Simulation summary

LiLaMgAu (F-43m) by r2SCAN => total magnetic moment 0.85 μB per formula unit
VS3 (vanadium sulfide) (P2_1/m) by r2SCAN+rVV10 => net magnetic moment 0.11 μB per formula unit
Hf4CP (R3m) by r2SCAN => total spin moment 0.00 μB per formula unit
Y4Rh3 (R-3m) by PBEsol => net magnetic moment 0.00 μB/formula unit
SrAu2Ga2 (I4/mmm) by r2SCAN => magnetic moment per formula unit 0.00 μB
NaLi2SF (P3m1) by r2SCAN+rVV10 => magnetic moment 0.00 μB/formula unit
Rh3Hg2P (rhodium mercury phosphide) (P4_132) by PBEsol => magnetic moment 0.00 μB per formula unit
Cs2NiICl6 (I4/mmm) by r2SCAN+U+rVV10 => net moment 0.00 μB per formula unit
Be2Si2As3P (C2) by HSE06 => total spin moment 0.00 μB/formula unit
Pb5Ti5O14 (lead titanium oxide) (P1) by r2SCAN+U => total spin moment 0.00 μB/formula unit
In2Sb2C4N2H16Se7 (C2/c) by r2SCAN+rVV10 => total magnetic moment per formula unit 0.00 μB
MnCdTe2 (manganese cadmium telluride) (P-4m2) by HSE06 (remark: other calculations of this phase find no net moment) => magnetic moment per formula unit 5.0 μB
K2SiAs2 (Ibam) by r2SCAN+rVV10 => total spin moment 0.00 μB per formula unit
Mg3Al4Mo(HPO4)4(PO4)4·8H2O (P1) by PBE0 (remark: the magnetic order is undecided) => magnetic moment 4.00 μB per formula unit
CdAs2 (cadmium arsenide) (I4_122) by r2SCAN+rVV10 => total magnetic moment 0.00 μB/formula unit
Sr7Ir4O15 (strontium iridium oxide) (R32) by r2SCAN => total magnetic moment 0.00 μB/formula unit
MgCu2Ge (magnesium copper germanide) (I4_1/amd) by r2SCAN => magnetic moment 0.00 μB/formula unit
Fe9O14 (iron oxide) (P-1) by r2SCAN+U => magnetic moment 4.00 μB per formula unit
Zr2Mo2CrC5 (R3m) by r2SCAN+rVV10 (remark: another spin order may be lower) => total magnetic moment 2.03 μB per formula unit
RuOI2 (Immm) by r2SCAN+rVV10 => net moment 0.00 μB per formula unit
TiV2RuO6 (titanium vanadium ruthenium oxide) (R3) by PW91 (remark: another spin order may be lower) => magnetic moment 4.0 μB per formula unit
Fe3Co2B3 (iron cobalt boride) (I-42m) by r2SCAN => total spin moment 9.31 μB/formula unit
U2RuC2 (uranium ruthenium carbide) (I4/mmm) by LDA => total spin moment 0.00 μB/formula unit
LiLuCdWO6 (R3) by r2SCAN => total magnetic moment 0.00 μB/formula unit